| compound | space group | functional | remark | total magnetic moment per atom [Bohr magnetons per atom] |
|---|---|---|---|---|
| tetragonal MnCu2P2 | P-4m2, no. 115 | DFT-r2SCAN | the magnetic order is undecided | 0.00 |